Crystal & Symmetry & Functional & Result \\
\hline
SrSnGeSe3S & P2_1/m, monoclinic & r²SCAN+rVV10 & unit cell volume (Z = 2) 385.1 Å³ \\
RhCr & P4/mmm & HSE12 & volume of the unit cell (2 atoms) 24.67 Å³ \\
In3Al2P3As2 & R3m & PET-OMAD-S (machine-learned potential) & volume of the unit cell (hexagonal axes) 731.5 Å³; number of formula units Z 3 \\
Ru$_{2}$MoTi & P4/mmm & PET-OMat-S (machine-learned potential) & unit cell volume (4 atoms) 58.89 Å³ \\
NbSSe & P-3m1 & GFN1-xTB (tight binding) & volume of the unit cell 102.5 Å³; number of formula units Z 2 \\
GaZnTi$_{4}$N$_{2}$ & P-6m2 & r2SCAN meta-GGA & cell volume V 103.4 Å³; number of atoms in the cell 8; volume per atom 12.93 Å³ \\
NiAuO$_{2}$ & R-3m & HSE06 hybrid DFT & cell volume (hexagonal axes, Z = 3) 138.0 Å³ \\
Pb$_{4}$Zr$_{6}$C$_{3}$ & R-3m & r2SCAN meta-GGA & cell volume (hexagonal axes, 39 atoms) 768.3 Å³; volume per atom 19.70 Å³ \\
AlP & Cmc2$_{1}$ & GFN1-xTB (tight binding) & unit cell volume 172.1 Å³; number of atoms in the cell 8; volume per atom 21.51 Å³ \\
W$_{2}$SeTe$_{3}$ & Pm & optB88-vdW & unit cell volume 317.2 Å³; number of formula units Z 2; volume per atom 26.44 Å³ \\
Sr3Be2P2F4 & I4/mmm & r2SCAN meta-GGA & unit-cell volume (Z = 2) 358.4 Å³ \\
ordered Zn$_{0.5}$Hg$_{0.5}$S$_{0.5}$Se$_{0.5}$ & R3m & PET-OMAD-S+D3(BJ) (machine-learned potential) & unit-cell volume (hexagonal axes) 276.2 Å³; number of atoms in the cell 12; volume per atom 23.02 Å³ \\
Sc$_{2}$C & R-3m & MS-B86bl & volume of the unit cell (hexagonal axes) 162.8 Å³; number of formula units Z 3 \\
alpha-WP$_{2}$ & - & DFT (PBE) & volume of the conventional unit cell (12 atoms) 178.2 Å³ \\
Mg$_{3}$ZnSr$_{3}$Si$_{2}$ & P-62m & r2SCAN meta-GGA & unit cell volume (9 atoms) 235.1 Å³ \\
AlGa$_{3}$N$_{4}$ & Cm & SevenNet-0 (machine-learned potential) & cell volume 183.1 Å³; number of formula units Z 2; volume per atom 11.44 Å³ \\
AgCd8Zn3Te12 & P1 & r2SCAN meta-GGA & unit cell volume (Z = 1) 794.2 Å³ \\
Ni2Sn3 & P-3m1 & r2SCAN meta-GGA & cell volume V (Z = 1) 94.46 Å³ \\
La2Ni2GeSi & P-6m2 & DFT (PBEsol) & unit cell volume 121.2 Å³; number of formula units Z 1 \\
ReO3-type WO$_{3}$ & - & DFT (PBEsol) & unit cell volume (Z = 1) 54.84 Å³ \\
YGe2TaO6 & Fm-3m & DFT (PBEsol) & cell volume 557.7 Å³; number of formula units Z 4; volume per atom 13.94 Å³ \\
Mo$_{2}$W$_{2}$S$_{3}$Se$_{5}$ & P3m1 & PET-OMat-S+D3(BJ) (machine-learned potential) & conventional cell volume 227.2 Å³; number of formula units Z 1 \\
Co$_{3}$FeSr$_{4}$N$_{8}$ & Cm & PET-OMat-S (machine-learned potential) & cell volume (32 atoms) 452.7 Å³ \\
NbTiO$_{4}$ & P2$_{1}$ & MACE-MPA-0 (machine-learned potential) & unit cell volume 128.3 Å³; number of formula units Z 2 \\
TiSr$_{4}$Ba$_{2}$O$_{8}$ & I4/mmm & rigid-ion Morse (force field) & unit cell volume (Z = 2) 552.4 Å³ \\
tistarite (Ti$_{2}$O$_{3}$) & - & BLYP & cell volume V (hexagonal axes, 30 atoms) 324.6 Å³; volume per atom 10.82 Å³ \\
ZnBa & P4/mmm & DFT (PBEsol) & cell volume (Z = 1) 63.68 Å³ \\
cubic diamond (C) & - & DFT-LDA & unit cell volume (8 atoms) 44.98 Å³ \\
ordered Ca$_{0.5}$Ba$_{0.5}$TiO$_{3}$ & P4/mmm & MACE-MPA-0 (machine-learned potential) & volume of the conventional unit cell 124.2 Å³; number of atoms in the cell 10; volume per atom 12.42 Å³ \\
Sn$_{2}$Ra$_{3}$Te$_{6}$ & R-3c & HSE06 hybrid DFT & unit cell volume (hexagonal axes) 2968 Å³; number of formula units Z 6 \\
NbO2 & I4/mmm & DFT (PBEsol) & unit-cell volume 2287 Å³; number of formula units Z 40 \\
TaAgO$_{3}$ & R-3c & DFT (PBEsol) & volume of the conventional unit cell (hexagonal axes) 359.1 Å³; number of atoms in the cell 30 \\